DFT results

Within r2SCAN+rVV10, the RuAl (110)/ZrO2 (001) (tetragonal zirconia type) interface is found to have a metal–substrate distance of 1.64 Å.
the Ti (0001)/scheelite-structured LiYF4 (101) interface was studied in r2SCAN+rVV10, where its metal–substrate distance equals 1.47 Å.
Pd(111) on Y2Si2O7(111) (thortveitite structure) was studied in r2SCAN+rVV10, where its metal–substrate distance equals 1.78 Å.
the Pd (111)/HfO2 (−111) (baddeleyite type) interface was studied in r2SCAN+rVV10, where its metal–substrate distance equals 1.65 Å.
Within r2SCAN+rVV10, the Cr (110)/molybdenum disilicide-structured WSi2 (101) interface is found to have a metal–substrate distance of 1.89 Å.
Within r2SCAN+rVV10, the Co (0001)/scheelite-structured LiYF4 (112) interface is found to have a metal–substrate distance of 2.10 Å.
the TiN (001)/TiO2-terminated cubic perovskite-structured SrTiO3 (001) interface was studied in r2SCAN+rVV10, where its metal–substrate distance equals 1.91 Å.
Within r2SCAN+rVV10, the Rh (001)/lithium niobate-structured LiTaO3 (11−20) interface is found to have a metal–substrate distance of 1.52 Å.